Simulation summary

CrB3 (R-3m); r2SCAN; volume of the unit cell (hexagonal axes) 189.6 Å³; number of atoms in the cell 24